Calculated properties

crystal; method; remark; calculated optical band gap (Tauc) [eV]; real part of the refractive index at 633 nm
amorphous Al59Zr41 oxide; r2SCAN with HSE06's shift; a learned potential made the glass; 5.47; 1.926